First-principles data

[PET-OMAD-S (machine-learned potential)] magnesium telluride (space group #216): cell volume (8 atoms) = 266.8 Å³
[r²SCAN+rVV10] CsYInSe3 (space group #11): unit cell volume = 399.1 Å³, number of formula units Z = 2
[HSE06] KHfTe2 (space group #160): volume of the conventional unit cell (hexagonal axes) = 371.6 Å³, number of atoms in the cell = 12
[HSE06+D3(BJ)] Mo3S5Te (space group #8): cell volume = 319.2 Å³, number of atoms in the cell = 18
[LDA] TiPtS2Se2 (space group P-3m1): unit cell volume (Z = 1) = 113.9 Å³, volume per atom = 18.99 Å³
[MACE-MPA-0 (machine-learned potential)] Ti2FeIr (space group #225): conventional cell volume = 227.2 Å³, number of atoms in the cell = 16
[PBE+D3] LiNaClBr (space group #160): cell volume (hexagonal axes) = 255.4 Å³, number of atoms in the cell = 12
[MACE-MPA-0 (machine-learned potential)] Sn3Ge4C3 (space group #8): cell volume = 364.1 Å³, number of formula units Z = 2, volume per atom = 18.21 Å³
[r²SCAN+rVV10] thallium magnesium chloride (space group #63): unit-cell volume = 479.4 Å³, number of formula units Z = 4
[r²SCAN] MgZn2Al3 (space group P2/m): unit cell volume (Z = 1) = 98.12 Å³
[MACE-MPA-0 (machine-learned potential)] cadmium metastannate (space group #12): unit cell volume = 281.7 Å³, number of atoms in the cell = 20
[r²SCAN] Sc6PSe2S3 (space group C2/m): unit cell volume = 451.0 Å³, number of atoms in the cell = 24